Simulation summary

crystal & symmetry & case & theory & average distance d_avg from V to the 12 nearest atoms [angstrom] \\
\hline
TaVNi6 & Pmm2, no. 25 & superlattice with a 1 + 1 repeat & r²SCAN & 2.523 \\